When Rb2TeI4 (I4/mmm) is calculated with r2SCAN+rVV10, the enthalpy of formation is -1.03 eV atom⁻¹.

When Ba2AgGa (R3m) is calculated with HSE06, the enthalpy of formation is -0.32 eV atom⁻¹.

We ran BLYP on tetragonal LaRh2B2N (I4/mmm) (remark: doubtful: it includes the strain energy of another functional's geometry) and found that its enthalpy of formation is -0.99 eV atom⁻¹.

We ran HSE06 on CdHg3S4 (P-43m) and found that its enthalpy of formation is -0.38 eV atom⁻¹.

We ran PBEsol on Fe2NiPb (P4/mmm) and found that its enthalpy of formation is 0.31 eV atom⁻¹.

We ran RPA@r2SCAN on MgZrRhIn (F-43m) and found that its enthalpy of formation is -0.52 eV atom⁻¹.

When BaZn4O5 (C2) is calculated with r2SCAN, the enthalpy of formation is -1.78 eV atom⁻¹.

When orthorhombic CaMgS2 (Pmmn) is calculated with r2SCAN, the enthalpy of formation is -1.90 eV atom⁻¹.

We ran r2SCAN+rVV10 on monoclinic InTaS4 (P21/c) and found that its enthalpy of formation is -0.91 eV atom⁻¹.

When BaAuSn (Pmmm) is calculated with PET-OMat-S (machine-learned potential), the enthalpy of formation is -0.68 eV atom⁻¹.

We ran r2SCAN on orthorhombic La3TcO7 (Cmcm) and found that its enthalpy of formation is -3.11 eV atom⁻¹.

We ran r2SCAN+U+rVV10 on triclinic C8H16Mn3N6O16 (P-1) and found that its enthalpy of formation is -0.97 eV atom⁻¹.

We ran SCAN on Ag2CdGeTe4 (I-4) (remark: doubtful: it includes the strain energy of another functional's geometry) and found that its enthalpy of formation is -0.17 eV atom⁻¹.

When Lu2SnO (P4/nmm) is calculated with HSE06 (remark: doubtful: it includes the strain energy of another functional's geometry), the enthalpy of formation is -1.92 eV atom⁻¹.

We ran HSE06 on tetragonal SrCaNb2O6 (P4/mmm) (2/2 superlattice) (remark: doubtful: it includes the strain energy of another functional's geometry) and found that its enthalpy of formation is -2.82 eV atom⁻¹.

When tetragonal TbMnO4 (I41/amd) is calculated with r2SCAN+U, the enthalpy of formation is -2.55 eV atom⁻¹.